Within r²SCAN + SOC, LaYZn2As2O2 in P4mm is found to have a spin splitting of the valence band of 0.00 meV and a conduction-electron spin splitting of 0.00 meV. Al4BN4P in R3m (at 1 GPa) was studied in MS-PBEl, where its average DOS within approximately ±0.2 eV of the Fermi level equals 0.110 states/eV per atom.